DFT results

AgPdSnS4 [Imma]
functional: r2SCAN
energy above hull (E_hull): 19 meV/atom
atomisation energy per atom: 3.52 eV/atom
density of states at the Fermi level: 0.26 per eV per atom
γ_band: 4.27 mJ/(mol K²)
ρ_calc: 5.26 g cm⁻³
ΔE_f with SOC: -0.364 eV/atom